| Crystal | Space group | Functional | Result |
|---|---|---|---|
| Sr$_2$GaMoO$_6$ | P2$_1$/c | r2SCAN+U | occupation n_4s per Ga atom 0.5; centroid of the occupied Ga 4s PDOS (E$_{VBM}$ = 0) -7.88 eV; occupation n_4p per Ga atom 0.7; centroid of the occupied Ga 4p PDOS (E$_{VBM}$ = 0) -5.57 eV; occupation n_4d per Mo atom 3.5; centroid of the occupied Mo 4d PDOS (E$_{VBM}$ = 0) -5.11 eV |
| (PCl$_6$)(P$_5$N$_4$Cl$_{12}$) | P2$_1$/m | r2SCAN+rVV10 | occupation n_3p per P atom 1.6; centroid of the occupied P 3p PDOS (E$_{VBM}$ = 0) -6.06 eV; occupation n_2p per N atom 4.4; centroid of the occupied N 2p PDOS (E$_{VBM}$ = 0) -3.22 eV; occupation n_3p per Cl atom 5.2; centroid of the occupied Cl 3p PDOS (E$_{VBM}$ = 0) -2.74 eV |
| TbNb6Sn6 | P6/mmm | r2SCAN | occupation n_5p per Sn atom 2.7; DOS-weighted average of E − E$_F$ over occupied Sn 5p states -2.71 eV |
| CaLaMg$_2$Sn$_2$ | P$\bar{3}$m1 | r2SCAN | occupation n_5d per La atom 2.4; DOS-weighted average of E − E$_F$ over occupied La 5d states -1.95 eV; occupation n_4f per La atom 0.1; DOS-weighted average of E − E$_F$ over occupied La 4f states -1.58 eV; occupation n_5s per Sn atom 1.6; DOS-weighted average of E − E$_F$ over occupied Sn 5s states -7.80 eV |
| pyrite-type MnSe$_2$ | Pa$\bar{3}$ | r2SCAN | occupation n_3d per Mn atom 5.3; centroid of the occupied Mn 3d PDOS (E$_{VBM}$ = 0) -3.34 eV; occupation n_4p per Se atom 4.6; centroid of the occupied Se 4p PDOS (E$_{VBM}$ = 0) -3.78 eV |
| Tm$_4$Rh$_7$Ge$_6$ | Im$\bar{3}$m | r2SCAN | occupation n_5d per Tm atom 2.1; DOS-weighted average of E − E$_F$ over occupied Tm 5d states -3.19 eV; occupation n_4d per Rh atom 8.3; DOS-weighted average of E − E$_F$ over occupied Rh 4d states -2.74 eV; occupation n_4s per Ge atom 1.3; DOS-weighted average of E − E$_F$ over occupied Ge 4s states -9.18 eV |
| PdBiSb | P4/nmm | r2SCAN+rVV10 | occupation n_4d per Pd atom 9.3; DOS-weighted average of E − E$_F$ over occupied Pd 4d states -3.57 eV; occupation n_6s per Bi atom 1.9; DOS-weighted average of E − E$_F$ over occupied Bi 6s states -10.95 eV; occupation n_6p per Bi atom 3.0; DOS-weighted average of E − E$_F$ over occupied Bi 6p states -3.41 eV |
| Sr$_2$PbV$_2$O$_8$ | R3m | r2SCAN | occupation n_2p per O atom 4.9; centroid of the occupied O 2p PDOS (E$_{VBM}$ = 0) -1.76 eV |
| alpha-PbO2-type SnO2 | Pbcn | r2SCAN | occupation n_5s per Sn atom 0.7; centroid of the occupied Sn 5s PDOS (E$_{VBM}$ = 0) -6.34 eV; occupation n_5p per Sn atom 0.9; centroid of the occupied Sn 5p PDOS (E$_{VBM}$ = 0) -3.55 eV; occupation n_2p per O atom 5.0; centroid of the occupied O 2p PDOS (E$_{VBM}$ = 0) -2.11 eV |
| Rb₄NaPu₃O₈ | C2/m, monoclinic | r2SCAN+U | occupation n_4p per Rb atom 5.9; centroid of the occupied Rb 4p PDOS (E$_{VBM}$ = 0) -12.63 eV; occupation n_6d per Pu atom 1.4; centroid of the occupied Pu 6d PDOS (E$_{VBM}$ = 0) -4.36 eV; occupation n_5f per Pu atom 5.0; centroid of the occupied Pu 5f PDOS (E$_{VBM}$ = 0) -1.98 eV |
| La$_6$Ag$_2$O | P2$_1$/c | r2SCAN | occupation n_5d per La atom 2.1; DOS-weighted average of E − E$_F$ over occupied La 5d states -1.23 eV; occupation n_4f per La atom 0.1; DOS-weighted average of E − E$_F$ over occupied La 4f states -1.59 eV; occupation n_4d per Ag atom 9.7; DOS-weighted average of E − E$_F$ over occupied Ag 4d states -5.34 eV |
| C$_7$H$_5$ClN$_4$ | P$\bar{1}$ | r2SCAN+rVV10 | occupation n_2p per C atom 2.7; centroid of the occupied C 2p PDOS (E$_{VBM}$ = 0) -5.03 eV; occupation n_1s per H atom 0.7; centroid of the occupied H 1s PDOS (E$_{VBM}$ = 0) -6.26 eV; occupation n_2p per N atom 3.3; centroid of the occupied N 2p PDOS (E$_{VBM}$ = 0) -4.21 eV |
| Hf$_3$Zr$_2$Rh$_3$ | Immm | r2SCAN | occupation n_5d per Hf atom 2.8; DOS-weighted average of E − E$_F$ over occupied Hf 5d states -2.90 eV; occupation n_4d per Zr atom 3.2; DOS-weighted average of E − E$_F$ over occupied Zr 4d states -1.74 eV; occupation n_4d per Rh atom 8.3; DOS-weighted average of E − E$_F$ over occupied Rh 4d states -3.33 eV |
| RbPbScF$_6$ | Imma | r2SCAN | occupation n_4p per Rb atom 6.0; centroid of the occupied Rb 4p PDOS (E$_{VBM}$ = 0) -8.16 eV; occupation n_6s per Pb atom 1.9; centroid of the occupied Pb 6s PDOS (E$_{VBM}$ = 0) -4.64 eV; occupation n_6p per Pb atom 0.6; centroid of the occupied Pb 6p PDOS (E$_{VBM}$ = 0) -3.33 eV |
| Ca2HfPt7P3 | I-4m2 | r2SCAN | occupation n_5d per Hf atom 2.9; DOS-weighted average of E − E$_F$ over occupied Hf 5d states -4.34 eV; occupation n_5d per Pt atom 8.9; DOS-weighted average of E − E$_F$ over occupied Pt 5d states -4.16 eV; occupation n_3p per P atom 3.9; DOS-weighted average of E − E$_F$ over occupied P 3p states -4.94 eV |
| Ag15ZnIn4 | P4/mmm | r2SCAN | occupation n_4d per Ag atom 9.8; DOS-weighted average of E − E$_F$ over occupied Ag 4d states -5.10 eV; occupation n_3d per Zn atom 10; DOS-weighted average of E − E$_F$ over occupied Zn 3d states -7.71 eV; occupation n_5s per In atom 1.4; DOS-weighted average of E − E$_F$ over occupied In 5s states -5.95 eV |